First-principles data

At the HSE06 level, Ge₅SSe₂Te₂ (space group I4mm, #107) shows a unit cell volume of 484.6 Å³ and a number of formula units Z of 2.
At the r²SCAN+U level, VBa₂OF₆ (space group Cc, #9) shows a unit cell volume (40 atoms) of 610.4 Å³.
At the PET-OMat-S (machine-learned potential) level, Ni₃Pd₃Mn₂ (space group P4mm, #99) shows a unit cell volume (8 atoms) of 105.8 Å³.
According to r²SCAN+rVV10, SbSe₃ (space group C2, #5) has a unit cell volume (Z = 4) of 414.6 Å³.
According to r2SCAN, In₂RhCa₈ (space group C2/m, #12) has a unit cell volume (Z = 2) of 688.2 Å³.
At the optB86b-vdW level, HgCa₂NSb (space group P4/mmm, #123) shows a unit cell volume (Z = 1) of 108.3 Å³.
At the PBE level, CrRuAs (space group Pnma) shows a unit cell volume (Z = 4) of 176.8 Å³.
According to PET-OMat-S+D3(BJ) (machine-learned potential), InBr (space group Cmcm, #63) has a unit cell volume (8 atoms) of 251.1 Å³.
According to r²SCAN+rVV10, Ag₂Rb₄H₃I₄F₅ (space group P1, #1) has a unit cell volume (Z = 2) of 906.1 Å³ and a volume per atom of 25.17 Å³.
At the PBE level, In₂Ni₂Sc (space group P4/nmm, #129) shows a unit cell volume (10 atoms) of 190.0 Å³ and a volume per atom of 19.00 Å³.
According to r²SCAN+rVV10, Bi₂GaTe (space group P4/mmm, #123) has a unit cell volume (Z = 1) of 121.4 Å³.
According to PBE, V₃MnLi₂O₈ (space group R3m, #160) has a unit cell volume (hexagonal axes) of 430.7 Å³, a number of formula units Z of 3 and a volume per atom of 10.26 Å³.
According to r2SCAN, NiPt₄RuSi₄ (space group Pm, #6) has a unit cell volume of 142.7 Å³, a number of atoms in the cell of 10 and a volume per atom of 14.27 Å³.
According to LDA, GaInAl₂Te₂SeS (space group Cm, #8) has a unit cell volume of 444.2 Å³ and a number of formula units Z of 2.
At the SevenNet-0 (machine-learned potential) level, ZnSr₂PAs (space group Cmc2₁, #36) shows a unit cell volume of 541.1 Å³ and a number of formula units Z of 4.
At the r2SCAN level, GaIn₃Cd₂O₈ (space group R-3m, #166) shows a unit cell volume (hexagonal axes) of 556.4 Å³ and a number of formula units Z of 3.